Calculated properties

Within DFT-LDA, Cu2 Mn1 Se3 Sn1 Te1 (Cm, #8) (remark: other calculations of this phase find no net moment) is found to have a magnetic moment of 4.80 μB/formula unit.